Simulation summary

Formula  Symmetry  Method  Result
ScAgCaSe3  Cmcm  r2SCAN  electron mass (along a) 0.47 m_e; electron mass (along c) 1.8 m_e; electron mass (along b) 1.9 m_e
Li2CsCl3  Pbcn  r²SCAN+rVV10  electron mass (along b) 0.41 m_e; electron mass (along a) 0.42 m_e; electron mass (along c) 0.44 m_e
C10H22O4SeSn2  P-1  r²SCAN+rVV10  electron mass (at 22° from the normal to the bc plane) 19 m_e
Ac2O4  C2/m  r2SCAN  electron mass (at 4° from [10−1]) 0.58 m_e; electron mass (along b) 0.59 m_e; electron mass (at 6° from [101]) 3.8 m_e
Cd4KAsP2  R-3m  r²SCAN+rVV10  electron mass (in the ab plane) 0.043 m_e; electron mass (along c) 0.23 m_e
Ho2DyK3O6  C2/m  r2SCAN  electron mass (at 10° from the normal to the ab plane) 0.66 m_e; electron mass (across that direction) 0.67 m_e
TiLiNaN2  C2/m  r2SCAN  electron mass (at 3° from c) 0.70 m_e; electron mass (along b) 2.5 m_e; electron mass (at 3° from the normal to the bc plane) 5.1 m_e
C2H7N4SBr  P-1  r²SCAN+rVV10  electron mass (at 7° from a) 4.2 m_e; electron mass (at 7° from the normal to the ac plane) 7.7 m_e; electron mass (at 3° from the normal to the ab plane) 15 m_e
Sr2H3Br  P-3m1  r2SCAN  electron mass (in the ab plane) 0.56 m_e; electron mass (along c) 0.49 m_e
SnLiSbCl6  P312  r²SCAN+rVV10  electron mass (in the ab plane) 1.2 m_e; electron mass (along c) 0.43 m_e
YTiO3Br  C2/m  r2SCAN  electron mass (along b) 2.5 m_e; electron mass (at 3° from a) 30 m_e
HfCs2Cl8  C2/m  r²SCAN+rVV10  electron mass (at 15° from the normal to the bc plane) 0.56 m_e
Ce3PN5  I4/mcm  r2SCAN  electron mass (in the ab plane) 6.4 m_e; electron mass (along c) 21 m_e
BaFe2Se4O12  P2/c  r²SCAN+U  electron mass (at 5° from a) 23 m_e; electron mass (at 5° from the normal to the ab plane) 44 m_e
Dion–Jacobson Nb2BiCsO7  -  r2SCAN  electron mass (along c) 0.53 m_e; electron mass (along b) 0.69 m_e
ScBa2HO3  P4/nmm  r2SCAN  electron mass (in the ab plane) 0.63 m_e; electron mass (along c) 3.4 m_e
MnMgAs2O7  P2_1/c  r²SCAN+U  electron mass (at 2° from the normal to the ab plane) 0.39 m_e; electron mass (at 2° from a) 0.44 m_e; electron mass (along b) 0.45 m_e
CaO2  I4/mmm  r2SCAN  electron mass (in the ab plane) 3.1 m_e; electron mass (along c) 0.68 m_e
TlSO2Cl  P2_1  r²SCAN+rVV10  electron mass (along b) 2.3 m_e; electron mass (at 6° from [10−1]) 3.0 m_e; electron mass (at 19° from [101]) 10 m_e
C13H19NO3  P2_1  r²SCAN+rVV10  electron mass (along a) 1.2 m_e; electron mass (along b) 1.7 m_e
Cd2HgTe3  Cmc2_1  r²SCAN+rVV10  electron mass (along c) 0.064 m_e; electron mass (along b) 0.070 m_e; electron mass (along a) 0.070 m_e
C17H14O6  P-1  r²SCAN+rVV10  electron mass (along b) 6.3 m_e; electron mass (normal to the bc plane) 26 m_e
Mo2EuTlO8  Pbcn  r2SCAN  electron mass (along a) 4.4 m_e; electron mass (along c) 10 m_e
Ba4MgU3O12  C2/m  r²SCAN+U  electron mass (along a) 2.5 m_e; electron mass (along b) 2.6 m_e